BaO4Sb2 (space group C2/m) by r²SCAN+rVV10 → volume of the conventional unit cell (28 atoms) 579.9 Å³
CsHg2I5 (space group R32) by r²SCAN+rVV10 → volume of the conventional unit cell (hexagonal axes) 1044 Å³, number of atoms in the cell 24
C2H2O4Pb (lead formate) (space group P212121) by r²SCAN+rVV10 → volume of the conventional unit cell (36 atoms) 410.4 Å³
AgCu (space group R-3m) by DFT-PBEsol → volume of the conventional unit cell (hexagonal axes, 6 atoms) 85.11 Å³